DFT results

We ran rev-vdW-DF2 on rhombohedral GST124 (space group No. 160) and found that its cell volume V (hexagonal axes) is 654.8 Å³ and its number of formula units Z is 3.

When C20H28NiS6 (space group P-1) is calculated with r2SCAN+rVV10, the conventional cell volume is 536.8 Å³, the number of formula units Z is 1 and the volume per atom is 9.760 Å³.